DFT results

When CuMoNbRu (P2/m) is calculated with WC, the density of states within about 0.2 eV of the Fermi level is 0.726 states/eV per atom, the mean Fermi velocity is 4.464 10⁵ m/s, the Drude plasma energy (mean over directions) is 5.951 eV and the resistivity times mean free path, ρλ (mean over directions) is 7.893 10⁻¹⁶ Ω m².